Na2TiO3 (C2/c), electron carriers | HSE06 + spin-orbit coupling | Seebeck coefficient (1e+18 cm⁻³ doping, 900 K) -778 μV/K | Seebeck coefficient (1e+19 cm⁻³ doping, 900 K) -579 μV/K | Seebeck coefficient (1e+20 cm⁻³ doping, 900 K) -382 μV/K | Seebeck coefficient (1e+21 cm⁻³ doping, 900 K) -188 μV/K
In6S2Se2Te5 (C2/m), on the lattice of Sb6S2Se2Te5 | r²SCAN | calculated band gap 0.00 eV
Cu6TaNbS8 (P-4m2), at 300 K | r²SCAN | lattice thermal conductivity 4.0 W/m-K | κL (isotopically pure) 4.1 W/m-K | lattice thermal conductivity at a grain size of 100 nm 2.4 W/m-K | lattice thermal diffusivity αL 2.2 mm²/s | isochoric heat capacity Cv 1.81 MJ/(m³ K) | heat-capacity-weighted anharmonic linewidth-to-frequency ratio in percent 2.3
FeVSbO6 (P42nm) | r²SCAN+U | energy above the hull (EAH) 0.0 meV per atom | ρ 5.63 g/cm^3 | formation energy with SOC -1.952 eV/atom
Mg6SnBi2 (Immm) | r²SCAN+rVV10 | imaginary dielectric function ε2 (interband only) at 0.5 eV 14 | imaginary dielectric function ε2 (interband only) at 0.75 eV 4.3 | imaginary dielectric function ε2 (interband only) at 1 eV 4.4 | imaginary dielectric function ε2 (interband only) at 1.25 eV 5.5 | imaginary dielectric function ε2 (interband only) at 1.5 eV 6.3 | imaginary dielectric function ε2 (interband only) at 2 eV 12
cubic GaN(100)/TiO2(100) (P42/mnm) | r²SCAN+rVV10 | work of separation per unit area 3.26 J/m^2 | minimum distance across the interface d_min 1.80 Å | dipole-induced potential shift at the interface 1.08 eV
CuC5H6O4·H2O (P21/c) | r²SCAN+U+rVV10 (remark: the magnetic order is undecided) | magnetic moment 0.05 μ_B/atom
InGeSbTe3 (P3m1) | LAK (remark: doubtful: it relaxed to a cell whose proportions differ from the given one's by over 8%) | average volume per atom 35.5 A^3/atom
Bi2Pt2O7 (Fd-3m), Pt-on-Bi antisite defect (Pt_Bi), in equilibrium with the phases into which the crystal would decompose | r²SCAN with HSE06 band edges | formation energy (charge +1, Fermi level at VBM) 1.07 eV | formation energy (charge -1, Fermi level at VBM) 2.45 eV
HfZrO4 (Pc), Al on Hf's site next to Al on Zr's site, an ordered alloy | HSE06 (remark: the host may rearrange around Al_Hf–Al_Zr(0)) | defect magnetic moment μ in the q = 0 state 0 μ_B
FeAsO4 (P3121) | r²SCAN+U | rate of change of the band gap with pressure 17.5 meV/GPa | calculated band-gap deformation potential dE_g/d ln V -0.42 eV | calculated direct-gap volume deformation potential aV -0.42 eV | logarithmic volume derivative of the magnetic moment 0.00 | bulk modulus −V(∂P/∂V) 24.3 GPa
LiSc2Cl6 (R3) | HSE06 | calculated smallest direct band-gap energy Eg,dir 1.78 eV
Sr3MgZn2 (P4/mmm) | r²SCAN | average Bader volume of Sr 23.2 Å³ | average Bader volume of Mg 44.1 Å³ | average Bader volume of Zn 38.1 Å³
FrCdAuS2 (Cmme) | r²SCAN+rVV10 shifted to the HSE06 gap | refractive index along the a axis at 589 nm 2.41 | RI at 589 nm (along b) 2.35 | c-axis refractive index at 589 nm 2.44
C13H16N4O2 (P21212) | r²SCAN+rVV10 shifted to the HSE06 gap | refractive index along the a axis at 589 nm 1.77 | RI at 589 nm (along b) 1.78 | c-axis refractive index at 589 nm 1.70
Ni6SnSb (R-3m), 2 + 2 superlattice | r²SCAN | density of states N(E) averaged over approximately EF ± 0.4 eV 0.614 states/eV per atom
SnSi2As4 (P-42m), at 600 K | r²SCAN | lattice thermal conductivity 5.7 W/m-K | κL (isotopically pure) 5.8 W/m-K | lattice thermal conductivity at a grain size of 100 nm 3.7 W/m-K | lattice thermal diffusivity αL 3.4 mm²/s | isochoric heat capacity Cv 1.69 MJ/(m³ K) | heat-capacity-weighted anharmonic linewidth-to-frequency ratio in percent 1.3
ordered In0.5Al0.5O (Pna21) | PBEsol (remark: without LO-TO splitting) | top zone-centre optical mode 911 cm^-1
NbRhAuZn (P4mm) | r²SCAN | CIELAB lightness 81 | a* value -1 | b* value 9 | C* 9
SnC2 (Pa-3) | r²SCAN | formation enthalpy 1.06 eV/atom
HfZr2O (C2), at 9 GPa | r²SCAN | average volume per atom 16.7 A^3/atom
La2Cu3AuAl4 (P-4m2) | r²SCAN | imaginary dielectric function ε2 (interband only) at 0.5 eV 66 | imaginary dielectric function ε2 (interband only) at 0.75 eV 44 | imaginary dielectric function ε2 (interband only) at 1 eV 27 | imaginary dielectric function ε2 (interband only) at 1.25 eV 23 | imaginary dielectric function ε2 (interband only) at 1.5 eV 17 | imaginary dielectric function ε2 (interband only) at 2 eV 13
CaLa2SnO6 (R-3) | HSE06 | high-frequency dielectric constant 3.92 | refractive index (RI) 1.98 | birefringence magnitude 0.068 | normal-incidence reflectance below the band gap 0.108 | electronic polarizability 17.0 Å³ per formula unit
paraelectric hexagonal YMnO3 (P63/mmc) | r²SCAN+U | basal-plane hole effective mass 0.80 m₀ | hole effective mass along c 8.7 m₀
PbCrO(BO3) (Pnma), (001) surface, ending in Pb over B, 2 O and O, from the bulk band edges | r²SCAN+U | surface IP 3.91 eV
Sr2FePdO6 (R-3) | r²SCAN+U (remark: may be too low, without LO-TO splitting) | highest lattice vibrational frequency 657 cm^-1
spinel Si3N4 | r²SCANh | Debye temperature 1350 K [experiment: Si3N4 (amorphous): Debye temperature 985 K]
CsDyS4 (P4/nbm), electron trapped by its own lattice distortion | r²SCAN+rVV10 | self-trapping energy 0.57 eV | level position below the CBM 1.68 eV | lattice distortion energy 1.11 eV
Zn3Al2Te6 (R3) | r²SCAN+rVV10 and r²SCAN | main Raman peak position 100 cm^-1 | percent area of the most intense Raman band 51 | scattering efficiency of the most intense Raman band 2000 ×10⁻⁹ per cm per sr | summed Raman efficiency ΣS_i (all peaks) 4000 ×10⁻⁹ per cm per sr | ⟨ε∞⟩ 7.38
CaMgScIn (F-43m), Cd on the Mg site (Cd_Mg), 1 in 8 | r²SCAN+SOC | density of states N(E) averaged over approximately EF ± 0.4 eV 0.594 states/eV per atom
NiPdPt (Cmcm) | HSE06 | calculated band gap 0.00 eV
orthorhombic SrZrO3(010)/Ag(100) | r²SCAN+rVV10 (remark: an idealized interface; this method failed its lab check) | clamped-ion inverse interface capacitance 0.1 m²/F | frozen-ion interfacial contribution to the equivalent oxide thickness 0.0 Å